Within DD-RSH-CAM, the point defect Si_Ga in Ag2Ga2Te3Se [C2] is found to have a (−/+) charge transition level above the VBM of 1.42 eV and a (−/+) charge transition level below the CBM of 0.16 eV.